DFT results

formula & space group & theory & remark & result \\
\hline
SiO$_{2}$ & #14 & DFT-PBEsol & doubtful: it relaxed to a cell whose proportions differ from the given one's by over 8% & volume of the unit cell (12 atoms) 142.3 Å³ \\
zircon-type ZrSiO$_{4}$ & - & DFT-PBEsol & - & conventional cell volume 262.2 Å³; number of atoms in the cell 24; volume per atom 10.92 Å³ \\
Pb$_{2}$MgSSe$_{2}$ & #44 & HISS & - & unit cell volume 304.1 Å³; number of formula units Z 2 \\
EuLuPd2 & P4/mmm & DFT-r2SCAN & - & unit cell volume (Z = 1) 86.96 Å³ \\
bcc Mg & - & rev-vdW-DF2 & - & conventional cell volume (2 atoms) 47.05 Å³; volume per atom 23.52 Å³ \\
Cs$_{2}$CuNiCl$_{6}$ & #139 & r²SCAN+U+rVV10 & - & unit-cell volume (20 atoms) 494.0 Å³ \\
Hf$_{2}$ZrTiO$_{8}$ & #1 & PET-OMat-S (machine-learned potential) & - & unit cell volume 137.8 Å³; number of atoms in the cell 12 \\
Ti$_{3}$SiO$_{8}$ & #12 & PET-OMat-S (machine-learned potential) & - & unit cell volume 239.7 Å³; number of atoms in the cell 24 \\
Sr$_{3}$Au$_{2}$Ga$_{4}$ & #12 & DFT-PBEsol & - & unit-cell volume (Z = 2) 430.4 Å³ \\
WSiC$_{2}$ & #115 & DFT-PBEsol & - & unit cell volume (4 atoms) 47.38 Å³ \\
CaNiMn$_{4}$N$_{4}$ & #11 & DFT-r2SCAN & - & unit cell volume (Z = 2) 234.8 Å³ \\
NaTl3Se4 & P4/mcc & DFT-r2SCAN & - & unit cell volume 445.9 Å³; number of atoms in the cell 16 \\